First-principles data

formula & symmetry & theory & remark & result \\
\hline
AsInZn & F-43m & SevenNet-l3i5 (machine-learned potential) & - & unit cell volume (12 atoms) 299.4 Å³ \\
Rb3Cu2PdCl9 & P-3m1 & r2SCAN+U & - & unit cell volume 351.9 Å³; number of formula units Z 1; volume per atom 23.46 Å³ \\
Br2S2TcTi & Imm2 & r2SCAN+rVV10 & - & unit cell volume 494.4 Å³; number of atoms in the cell 24; volume per atom 20.60 Å³ \\
Al2Ga2N5Y & R3m & PBEsol & - & unit cell volume (hexagonal axes) 364.7 Å³; number of atoms in the cell 30 \\
InN2Sc & P3m1 & PBE & - & unit cell volume 60.99 Å³; number of formula units Z 1 \\
beta-NiZn & Pm-3m & PBE & - & unit cell volume (Z = 1) 24.10 Å³ \\
CrPt6V & P-6m2 & HSE06 & - & unit cell volume 119.4 Å³; number of formula units Z 1 \\
CaHf15O31 & P1 & r2SCAN & - & unit cell volume (Z = 1) 540.0 Å³; volume per atom 11.49 Å³ \\
BaLi2S2 & I4/mmm & r2SCAN+rVV10 & - & unit cell volume (Z = 2) 200.4 Å³ \\
MgNiAs & P4/nmm & r2SCAN & - & unit cell volume (6 atoms) 92.40 Å³ \\
Ge2Hg2Sr & I4/mmm & OFR2 & - & unit cell volume 242.5 Å³; number of atoms in the cell 10 \\
In3As2Sb & P31m & r2SCAN & - & unit cell volume 367.9 Å³; number of atoms in the cell 12; volume per atom 30.66 Å³ \\
bct Sn & I4/mmm & revPBE & - & unit cell volume (2 atoms) 57.69 Å³ \\
OS8W3 & Cmmm & PBEsol & - & unit cell volume 625.3 Å³; number of formula units Z 2; volume per atom 26.06 Å³ \\
AgCl6Rb2Sc & Fm-3m & SCAN0 & - & unit cell volume (40 atoms) 1101 Å³; volume per atom 27.52 Å³ \\
In5Mg2Zr & I4/mmm & r2SCAN & - & unit cell volume (Z = 2) 369.1 Å³; volume per atom 23.07 Å³ \\
GeNiZn & Pmmm & PBEsol & - & unit cell volume (3 atoms) 43.99 Å³ \\
Al7As5P2 & R3m & GFN1-xTB (tight binding) & - & unit cell volume (hexagonal axes) 904.9 Å³; number of atoms in the cell 42 \\
S2Sn & R-3m & r2SCAN+D3(BJ) & - & unit cell volume (hexagonal axes, 9 atoms) 208.5 Å³ \\
CdCuHf & P-62m & PBEsol & - & unit cell volume (Z = 3) 155.0 Å³ \\
orthorhombic O3Sb2 & Pccn & r2SCAN & - & unit cell volume (Z = 4) 342.4 Å³ \\
PSb3Se2Y6 & C2/m & r2SCAN+rVV10 & - & unit cell volume (Z = 2) 632.6 Å³ \\
BeCd4SSe4 & R3m & PET-OMat-S (machine-learned potential) & - & unit cell volume (hexagonal axes) 796.8 Å³; number of atoms in the cell 30 \\
GaN6Pa3 & Cmc2_1 & r2SCANh & - & unit cell volume 554.8 Å³; number of formula units Z 4 \\
GeSi7Ti4 & P-1 & r2SCAN & - & unit cell volume 345.8 Å³; number of formula units Z 2 \\
α-CuI2O6 & - & r2SCAN+U & - & unit cell volume 264.2 Å³; number of formula units Z 2 \\
Mn2Pd3 & I4/mmm & r2SCAN & not the ground state & unit cell volume 150.3 Å³; number of atoms in the cell 10 \\
HfNi3O5 & P-1 & r2SCAN+U & - & unit cell volume 741.6 Å³; number of formula units Z 8 \\
Cd4SeTe4Zn & R3m & Stillinger-Weber (force field) & - & unit cell volume (hexagonal axes, 30 atoms) 944.2 Å³ \\
CrO3V & P1 & r2SCAN+rVV10 & - & unit cell volume (20 atoms) 194.4 Å³ \\
K2Na2PbO4 & C2/m & PBEsol & - & unit cell volume (18 atoms) 304.7 Å³ \\
InSbTe2 & R3m & r2SCAN+rVV10 & - & unit cell volume (hexagonal axes, 12 atoms) 392.6 Å³ \\